Cd$_2$Hg$_2$MgTe$_5$ in No. 119, Va$_{\mathrm{Te}}$ defect, 2c site at fractional coordinates (0, 0.5, 0.25), growth optimized for forming this defect | r²SCAN+rVV10 with HSE06 band edges | formation energy with Fermi level in mid gap 1.27 eV
NdLiO$_2$ in No. 14 | PBEsol, with HSE06's band energies | acoustic phonons' share of the electrons' resistance, to the nearest 5% 5 % | momentum relaxation time of electrons 12 fs | electron mobility from full matrix elements, along the best axis 28 cm²/(V s) | size of the Seebeck coefficient with 10¹⁸ electrons per cm³, by that model 530 μV/K | electrons' density-of-states mass on HSE06's bands 2.29 mₑ | weighted electron mobility, the mobility times the density-of-states mass to the power 3/2 55 cm²/(V s)
Cu2Al2TeSe3 in C2 | DFT-r2SCAN | shear modulus 30.2 GPa | Young's modulus 78.8 GPa | Poisson ratio 0.30 | density 4.93 g/cm³ | hydrostatic bulk modulus 66.8 GPa | universal anisotropy index 0.75
C22H28I2N4O2PtS2 in P-1 | r²SCAN+rVV10 | energy above hull 161 meV/atom | cohesive energy 4.68 eV/atom | density 2.23 g/cm³ | formation energy with spin-orbit coupling -0.168 eV/atom
K$_5$SiN$_3$ in No. 189 | DFT-r2SCAN | formation energy -0.13 eV per atom
film of Sc$_5$Si$_3$ on InGaAs$_2$(001) | DFT-r2SCAN | interface energy -0.64 J/m²
Re$_2$Mo$_3$Ba$_3$Cs$_2$O$_{20}$ in No. 88 | DFT-r2SCAN | volume 18.3 Å³ per atom
amorphous In69Ge17Al14 oxide | r²SCAN+rVV10 (remark: a learned potential made the glass) | density 6.013 g/cm³ | Young's modulus 106.694 GPa | mean coordination of the cations 5.233 | mean bond length 2.057 Å | formation energy -1.973 eV/atom